First-principles data

We ran r2SCAN, against HSE06's band edges on an interstitial hydrogen atom (H_i) in tetragonal Be2PoTe in I-42d, No. 122 and found that its donor level below the CBM is 1.83 eV, its acceptor level above the VBM is 0.54 eV, its deepest defect energy level (above the VBM or below the CBM, whichever is closer) is 0.54 eV and its formation energy of interstitial H⁺ with the Fermi level at the valence band maximum is 1.63 eV.